Calculations on Ca6HfS8 in Fm-3m with HSE06 hybrid DFT yield a conventional cell volume (Z = 4) of 1445 Å³ and a volume per atom of 24.09 Å³.
With r2SCAN meta-GGA, we obtain for HfIrPtSn in P63/mmc a conventional cell volume (16 atoms) of 289.6 Å³.
With DFT (PBEsol), we obtain for CaO2 in Pa-3 a conventional cell volume of 157.1 Å³ and a number of formula units Z of 4.
Calculations on ScCdInO4 in R3m with MACE-MPA-0+D3(BJ) (machine-learned potential) yield a conventional cell volume (hexagonal axes) of 292.7 Å³ and a number of formula units Z of 3.